When the (121) surface of Sc3Cu4Si4 [Immm] (ending in Cu over Si) is calculated with r2SCAN, the surface energy σ is 1.53 J m⁻². We ran r2SCAN on Y2Te3S2(111) surface [Cmcm] (remark: perhaps lowered by a distortion) and found that its surface energy σ is 0.10 J m⁻². When Ti2V4O9(01-11) surface [P-3c1] is calculated with r2SCAN+U+rVV10, the surface energy σ is 1.91 J m⁻². When Hg2Cd2ZnTe5(1110) surface [I-4m2] (Hg2Cd2ZnTe5-terminated, with Hg2Cd2ZnTe5 beneath) is calculated with r2SCAN+rVV10, the surface energy σ is 0.33 J m⁻². We ran r2SCAN on Nb6AlSb(110) surface [Pm-3] and found that its surface energy σ is 2.11 J m⁻². When HfNb2CN2(110) surface [I4mm] (film thickness 11.1 Å) is calculated with PET-OMAD-S (machine-learned potential), the surface energy σ is 1.41 J m⁻². We ran r2SCAN on Heusler Pd2HfAl(111) surface and found that its surface energy σ is 1.73 J m⁻². When Pt6Si5(10-1) surface [P21/m] (terminated by Pt (out of PtSi), with PtSi, Si (out of PtSi) and PtSi beneath) is calculated with r2SCAN, the surface energy σ is 1.67 J m⁻².